First-principles data

crystal, space group, theory, result
Ba2O13Ti6, C2/m, r2SCAN+U shifted to the HSE06 gap, refractive index at long wavelengths 2.48; electronic permittivity 6.14; refractive index at 589 nm 2.04; birefringence at long wavelengths 0.405; birefringence at 589 nm 1.179; onset of direct absorption at 1 per μm 1.47 eV
Br6PaSe4, P-1, r2SCAN+rVV10 shifted to the HSE06 gap, refractive index at long wavelengths 2.23; electronic permittivity 4.97; refractive index at 589 nm 2.32; birefringence at long wavelengths 0.482
Li(NH3)Cl, Cmc21, r2SCAN+rVV10 shifted to the HSE06 gap, refractive index at long wavelengths 1.55; electronic permittivity 2.41; refractive index at 589 nm 1.57; birefringence at long wavelengths 0.018; birefringence at 589 nm 0.019; Abbe number 56
AlO7RbSe2, R-3m, r2SCAN shifted to the HSE06 gap, refractive index at long wavelengths 1.68; electronic permittivity 2.81; refractive index at 589 nm 1.70; birefringence at long wavelengths 0.071; birefringence at 589 nm 0.076; Abbe number 52